Ga2Mo3O12 (Pbcn, orthorhombic) | DFT (r2SCAN) | mean Bader basin volume (Ga): 6.7 Å³ | mean Bader basin volume (Mo): 11.4 Å³ | mean Bader basin volume (O): 17.3 Å³
Ag2BeSe4Ti (I-42m, tetragonal) | r²SCAN+D3(BJ) | lowest optical phonon at the zone centre (negative if imaginary): 42.69 cm⁻¹
BaMgO2 (Cmcm, orthorhombic), at 300 K | DFT (r2SCAN) | lattice thermal conductivity (a): 8.2 W/(m K) | lattice thermal conductivity (b): 5.1 W/(m K) | lattice thermal conductivity (c): 7.0 W/(m K)
chalcopyrite As2CdSi (I-42d, tetragonal), (110) face | DFT (r2SCAN) | surface energy: 0.62 J/m²
Na3NpV2S6 (C2/m) | DFT (r2SCAN) | nearest neighbours (V–S): 2.50 Å | nearest neighbours (Np–S): 2.67 Å | nearest neighbours (Na–S): 2.77 Å
AlCaPd4Zn2 (R-3m, rhombohedral) | DFT (r2SCAN) | bulk modulus: 80 GPa
MgZn2(AsO4)2 (P21/c) | DFT (r2SCAN) | electron Frohlich coupling: 2.07 | electron polaron binding: 120 meV | electron polaron mass: 0.58 m_e | mean longitudinal polar phonon: 56 meV
Zr5SiSb3 (P63/mcm), dilute Ga solute | DFT (r2SCAN) (remark: it replaces Si; with a chemical potential of -1.56 eV for the replaced atom) | heat of solution from its element: -1.37 eV
GaPdV6 (Pm-3, cubic) | DFT (r2SCAN) | unscreened plasma energy of free electrons: 2.23 eV | lowest plasmon: 17.77 eV | plasmonic quality −ε1/ε2 at 633 nm: 0.15 | sunlight absorbed by an opaque piece: 36 % | daylight through a 10 nm film: 15 % | mean interband ε2 from 800 to 2500 nm: 59
Hf2PbC (P63/mmc) | DFT (r2SCAN) | plasma frequency: 5.35 eV | rms Fermi velocity: 7.29 ×10⁵ m/s | resistivity times mean free path: 13.2 ×10⁻¹⁶ Ω m² | lowest plasma frequency: 3.01 eV | highest plasma frequency: 6.20 eV | resistivity times mean free path along best axis: 9.94 ×10⁻¹⁶ Ω m²
AuCuS4 (P2/c, monoclinic) | r²SCAN + SOC (remark: The undoped crystal's own electrons and holes change the coefficient by 10 μV/K or more up to 10¹⁸ per cm³ at 300 K, up to 10¹⁹ at 600 K and up to 10²⁰ at 900 K, and the second set's often at heavier doping and lower temperature too. Those values, of which some even have their sign reversed, hang on the gap, and on giving electrons and holes the same relaxation time. r2SCAN usually makes a gap too narrow. HSE06 gives these bands a gap of 0.71 eV) | undoped conductivity over relaxation time (best conducting, 300 K): 0.063 ×10¹⁸ per Ω m s | undoped conductivity over relaxation time (best conducting, 600 K): 1.3 ×10¹⁸ per Ω m s | undoped conductivity over relaxation time (best conducting, 900 K): 5.2 ×10¹⁸ per Ω m s | undoped conductivity over relaxation time (second, 300 K): 0.042 ×10¹⁸ per Ω m s | undoped conductivity over relaxation time (second, 600 K): 1.0 ×10¹⁸ per Ω m s | undoped conductivity over relaxation time (second, 900 K): 3.9 ×10¹⁸ per Ω m s
Ti4Ga5Al (P4/m) | DFT (r2SCAN) | elastic constant (C16): -4.2 GPa